First-principles data

orthorhombic perovskite NaMgF₃ (001)/β-K₂SO₄ (001) interface by r2SCAN+rVV10 → ideal work of separation (W_sep) 0.381 J m-2, minimum interfacial distance 2.09 Å, interface dipole barrier 1.98 eV